rev-vdW-DF2 gives CaC2-type YC2 a unit-cell volume (Z = 2) of 82.26 Å³.
GGA-PBE predicts that defect chalcopyrite In2HgSe4 has a unit cell volume (14 atoms) of 425.2 Å³.